Simulation summary

Calculations on monoclinic Co2SiP(001) surface [P21/m] (nonmagnetic calculation) with DFT (r2SCAN) yield a γ_surf of 2.12 J/m². Calculations on the (331) surface of frankdicksonite (barium difluoride) (F-terminated, with Ba beneath) with DFT (r2SCAN) yield a γ_surf of 0.45 J/m². Experiment gives BaF2 (fluorite, Fm-3m) a surface energy of 0.28 J/m² (controlled cleavage). With DFT (r2SCAN), we obtain for the (100) surface of naldrettite (Pd2Sb) (Pd2Sb-terminated, with Pd2Sb beneath) a γ_surf of 0.97 J/m². With DFT (r2SCAN), we obtain for tetragonal Ti3Ge(100) surface [I-4] (Ti-terminated, with Ge and Ti beneath) a γ_surf of 2.02 J/m². Calculations on the (010) surface of Cd3O2S [Cc] (ending in CdO over S) with DFT (r2SCAN) yield a γ_surf of 0.64 J/m². Calculations on chalcopyrite silver aluminum diselenide(110) surface with DFT (r2SCAN) yield a γ_surf of 0.42 J/m². With DFT (r2SCAN), we obtain for the (100) surface of Ni5N [I4/m] (no spin) a γ_surf of 2.00 J/m². Calculations on tetragonal SrPdP(100) surface [I41md] (10.5 Å thick layer) with r²SCAN+SOC (remark: doubtful: it includes the strain energy of another functional's geometry) yield a γ_surf of 1.10 J/m². With r²SCAN+rVV10, we obtain for monoclinic LaBiIn2Se4(10-1) surface [P2/m] (terminated by a half layer of BiIn, with Se beneath) a γ_surf of 0.37 J/m². Calculations on monoclinic Ag3SnTe3(101) surface [P21/c] with DFT (r2SCAN) (remark: perhaps lowered by a distortion) yield a γ_surf of 0.17 J/m². With WC, we obtain for tetragonal MgIn2Ga2(100) surface [P4/mbm] (7.2 Å thick layer) (remark: doubtful: it includes the strain energy of another functional's geometry) a γ_surf of 0.70 J/m². Calculations on cubic Th3Ni3Ge4(211) surface [I-43d] (nonmagnetic calculation) with DFT (r2SCAN) yield a γ_surf of 1.36 J/m². With DFT (r2SCAN), we obtain for A15 trivanadium silicide(111) surface [Pm-3n] a γ_surf of 2.60 J/m². Calculations on the (10-1) surface of Sb2AsS2 [C2/m] (ending in S over Sb and As) with r²SCAN+rVV10 yield a γ_surf of 0.53 J/m². Calculations on the (0001) surface of Cu4Se3 [P63/m] with DFT (r2SCAN) yield a γ_surf of 0.30 J/m². Calculations on the (001) surface of Lu5Ir2 [C2/c] (10.4 Å film) with DFT (PBEsol) yield a γ_surf of 1.44 J/m². With DFT (r2SCAN), we obtain for the (11-1) surface of MgHfAu4 [C2/m] a γ_surf of 1.39 J/m². Calculations on orthorhombic YHgCd2(110) surface [Cmcm] with DFT (r2SCAN) yield a γ_surf of 0.83 J/m². With r²SCAN+rVV10, we obtain for monoclinic NbTe3I(130) surface [C2/c] a γ_surf of 0.17 J/m². Calculations on rhombohedral ScNi3(10-14) surface [R-3m] with DFT (r2SCAN) yield a γ_surf of 2.21 J/m². With DFT (r2SCAN), we obtain for the (221) surface of PtCu3 [Pm-3m] a γ_surf of 1.82 J/m². With DFT (r2SCAN), we obtain for tetragonal La2Sb(112) surface [I4/mmm] a γ_surf of 0.74 J/m². Calculations on orthorhombic silicon(II) sulfide(101) surface [Pnma] with r²SCAN+D4 yield a γ_surf of 0.15 J/m². With DFT (PBEsol), we obtain for orthorhombic BeCd2SeTe2(010) surface [Imm2] (8.5 Å thick layer) a γ_surf of 0.33 J/m².